Calculated properties

According to DFT-PBEsol, Cu4HF3 (Pm-3m, no. 221) has a V/N of 10.6 A^3/atom.
According to r2SCAN+rVV10, ThCe2Ca3As6 (C2/m, no. 12) has a hole effective mass at 4° from the a axis of 1.2 m₀, a hole mass along the b-axis of 1.2 m₀ and an effective hole mass along a direction tilted 4° from the normal to the a–b plane of 1.3 m₀.
According to r2SCAN+U, MnO2 (Pbcn, no. 60) has a formation enthalpy of -1.82 eV per atom. In experiments on MnO2 (pyrolusite, P42/mnm), the formation enthalpy is -124.2 kcal/mol (298 K).
At the r2SCAN+rVV10 with HSE06 band edges level, Ni(111) on HfO2(−111) (baddeleyite structure) shows a Schottky barrier to the conduction band of 2.27 eV. When Ni on HfO2 is measured, the Schottky barrier for electrons is 3.4 eV (ALD film on (100) Si, internal photoemission).
At the GW (G₀W₀@r2SCAN) level, PtSn2Se4S2 (C2/m, no. 12) shows a theoretical band gap of 1.50 eV.
According to DFT (r2SCAN), Al6LaCa2 (P6/mmm, no. 191) has a DOS at the Fermi level of 0.46 per eV per atom.
According to r2SCAN+rVV10, VOF3 (Pca21, no. 29) has a V-site V_zz of 9.82 ×10²¹ V/m², a V quadrupolar asymmetry parameter η_Q of 0.69, a V quadrupolar coupling constant C_Q (absolute value) of 12.3 MHz, a position of the highest-frequency peak in the vanadium NQR spectrum of 2.51 MHz, an O-site V_zz of 4.18 ×10²¹ V/m² and an O quadrupolar asymmetry parameter η_Q of 0.71.
At the DFT (r2SCAN) level, OsNdSi3 (I4mm, no. 107) shows a 1D u_rms(Nd) at 0 K of 0.034 angstrom, a 1D u_rms(Os) at 0 K of 0.027 angstrom and a 1D u_rms(Si) at 0 K of 0.052 angstrom.
At the DFT (r2SCAN) level, Sr2Pd7Al12 (P-6) shows a V/N of 17.3 A^3/atom.
At the DFT-PBEsol level, Ni14Y3La (R3m, no. 160) shows a net spin moment of 0.12 μ_B/atom.
At the r2SCAN+U level, TiCs2F5 (Pmmm, no. 47) shows an average spin moment per Ti atom including induced moments of 1 μ_B.
At the DFT (r2SCAN) level, IrZnGa4 (I4/mcm) shows an average net Bader charge per Ir atom of -1.40 e, an average net Bader charge per Zn atom of 0.32 e and an average net Bader charge per Ga atom of 0.27 e.
At the DFT (r2SCAN) level, Au4Ca2Ba3 (C2/m, no. 12) shows a Re(ε) at 633 nm of -7.7 and a dielectric loss factor ε″ at 633 nm wavelength of 6.8.
According to DFT (r2SCAN), T-TaGdO4 has a Gd-site V_zz of -4.28 ×10²¹ V/m², a Gd quadrupolar asymmetry parameter η_Q of 0.00, a Gd quadrupolar coupling constant C_Q (absolute value) of 131 MHz, a position of the highest-frequency peak in the gadolinium NQR spectrum of 65.7 MHz, a Ta-site V_zz of 20.1 ×10²¹ V/m² and a Ta quadrupolar asymmetry parameter η_Q of 0.00.
At the DFT (r2SCAN) level, HfTa2Ir9 (P4/mmm) shows a single-crystal elastic constant C11 of 534 GPa, a single-crystal elastic constant C12 of 233 GPa, a single-crystal elastic constant C13 of 231 GPa, a single-crystal elastic constant C33 of 530 GPa, a single-crystal elastic constant C44 of 255 GPa and a single-crystal elastic constant C66 of 261 GPa.
At the hybrid DFT (HSE06) level, Sn2USrS6 (R3, no. 146) shows a theoretical E_g (direct) of 1.49 eV, a theoretical band gap including spin-orbit coupling of 0.98 eV and a theoretical lowest direct bandgap including spin-orbit interaction of 1.19 eV.
According to hybrid DFT (HSE06), Ca5As4P4 (C2/m) has a theoretical band gap of 1.68 eV.
According to r2SCAN with spin–orbit coupling, CB electrons in PtMgBa3O6 (R-3c, no. 167) (remark: The electrons are so heavy that they may hop rather than move in bands, which the calculation assumes) has a S (300 K, doping 1e+18 cm⁻³) of -780 μV/K, a S (300 K, doping 1e+19 cm⁻³) of -582 μV/K, a S (300 K, doping 1e+20 cm⁻³) of -384 μV/K and a S (300 K, doping 1e+21 cm⁻³) of -193 μV/K.
At the DFT (r2SCAN) level, Al2GaInSb4 (Amm2, no. 38) shows a m_e* of 0.07 m₀.
At the r2SCAN+rVV10 level, HgCu2I3Cl (Cm, no. 8) shows a hole mass along the b-axis of 0.79 m₀, an effective hole mass along a direction tilted 25° from the normal to the a–b plane of 1.4 m₀ and a hole effective mass along a direction 11° from [10−1] of 2.6 m₀.
According to r2SCAN+rVV10, ZnGdSi3 (I4mm, no. 107) has a density of 5.69 g/cc, an energy above the lowest-energy combination of other phases of 259 meV/atom, a cohesive energy per atom of 4.27 eV per atom and a DOS at the Fermi level of 0.32 per eV per atom.
At the DFT (r2SCAN) level, PtCo2 (C2/m, no. 12) shows a local magnetic moment on Pt of 0.38 μ_B.
At the DFT (r2SCAN) level, Mo6Co7 (R-3m) (+0.8% uniaxial strain along [0001]) shows an electronic density of states near the Fermi level (within about 0.4 eV) of 1.091 states/eV per atom, a spin polarisation of the electronic states near the Fermi level of -21.82 %, a maximum local spin moment of 1.835 μ_B, an E_strain of 0.718 meV/atom and a uniaxial stress (tension positive) of 2.388 GPa.
According to SOGGA, AuPdRhZr (Pmmm, no. 47) (+0.8% uniaxial strain along [010]) has a V/N of 15.8 A^3/atom.